Calculated properties

HfZr6VN8 (P2/m) by PET-OMat-S (machine-learned potential) -> volume of the unit cell (Z = 1) 187.6 Å³
Ta3Co4Al (P4/mmm) by DFT (PBEsol) -> volume of the unit cell 104.7 Å³, number of formula units Z 1, volume per atom 13.08 Å³
PbCd2HfO6 (R3) by r2SCAN meta-GGA -> volume of the unit cell (hexagonal axes, 30 atoms) 396.9 Å³
Si (P21/m) by PET-OMat-S (machine-learned potential) -> volume of the unit cell (10 atoms) 210.3 Å³
La2TiTe4Se (Pnma) by r2SCAN+rVV10 -> volume of the unit cell 902.7 Å³, number of atoms in the cell 32
AlBAs2 (P-4m2) by DFT (PBEsol) -> volume of the unit cell 72.13 Å³, number of formula units Z 1
InGeTe2 (R-3m) by r2SCAN meta-GGA -> volume of the unit cell (hexagonal axes, Z = 3) 340.1 Å³
Ca4GeP (P4/mmm) by DFT (PBEsol) -> volume of the unit cell 166.2 Å³, number of atoms in the cell 6
SnPbS2 (P4/nmm) by DFT (PBEsol) -> volume of the unit cell (Z = 2) 197.2 Å³
W2Ru5 (R-3m) by PET-OMAD-S (machine-learned potential) -> volume of the unit cell (hexagonal axes) 296.1 Å³, number of formula units Z 3, volume per atom 14.10 Å³
SrV3NSe4 (Pmmn) by r2SCAN meta-GGA -> volume of the unit cell 363.1 Å³, number of formula units Z 2
CrRhSnO6 (P42nm) by r2SCAN meta-GGA -> volume of the unit cell (18 atoms) 192.1 Å³
HfTaB3 (Cmcm) by r2SCAN+rVV10 -> volume of the unit cell 209.0 Å³, number of atoms in the cell 20
Sr2AcCoO5 (I4/mcm) by r2SCAN+U -> volume of the unit cell 527.4 Å³, number of atoms in the cell 36
ordered SnGe2Ta0.5Nb1.5Sb (I4mm) by SevenNet-l3i5 (machine-learned potential) -> volume of the unit cell 457.8 Å³, number of atoms in the cell 24
Ti2Ta2VC5 (I4/mmm) by r2SCAN meta-GGA -> volume of the unit cell (20 atoms) 207.6 Å³
B4Sb2AsP (P-42m) by PET-MAD-S 1.6 (machine-learned potential) -> volume of the unit cell 121.4 Å³, number of formula units Z 1
CdRhPdZn (F-43m) by DFT (PBEsol) -> volume of the unit cell 238.6 Å³, number of formula units Z 4, volume per atom 14.91 Å³
γ-CaSO4 (P6222) by MACE-MPA-0 (machine-learned potential) -> volume of the unit cell 275.8 Å³, number of atoms in the cell 18
MgSc2CSn (P4/mmm) by HSE06 hybrid DFT -> volume of the unit cell (Z = 1) 90.09 Å³
Ba3ScN3 (C2/m) by r2SCAN meta-GGA -> volume of the unit cell 602.6 Å³, number of formula units Z 4, volume per atom 21.52 Å³
CuMoCl4 (Cmcm) by r2SCAN+U+rVV10 -> volume of the unit cell 517.7 Å³, number of formula units Z 4
Ca2Pd4As3 (I-4m2) by r2SCAN meta-GGA -> volume of the unit cell (18 atoms) 355.1 Å³, volume per atom 19.73 Å³
CaTaO3(OH) (P21) by DFT (PBEsol) -> volume of the unit cell (14 atoms) 158.2 Å³
chalcopyrite ZnSiAs2 (I-42d) by HSEsol -> volume of the unit cell 337.4 Å³, number of atoms in the cell 16
ZnSn3O4 (I4mm) by r2SCAN+rVV10 -> volume of the unit cell 266.1 Å³, number of atoms in the cell 16, volume per atom 16.63 Å³
CaSrAu4 (C2/m) by HISS -> volume of the unit cell 294.8 Å³, number of formula units Z 2, volume per atom 24.57 Å³
half-Heusler MgCuSn by PET-OMAD-S (machine-learned potential) -> volume of the unit cell 232.6 Å³, number of atoms in the cell 12
ordered ZnS0.5Se0.5 (Cm) by DFT (PBEsol) -> volume of the unit cell 498.3 Å³, number of atoms in the cell 24
In4AlPAs4 (Imm2) by CHGNet 0.3.0 (machine-learned potential) -> volume of the unit cell 553.3 Å³, number of formula units Z 2
Mg3As2 (Ia-3) by r2SCAN meta-GGA -> volume of the unit cell (Z = 16) 1881 Å³, volume per atom 23.51 Å³
Cu4Sn2S2Te3Se (P1) by DFT (PBEsol) -> volume of the unit cell 289.3 Å³, number of formula units Z 1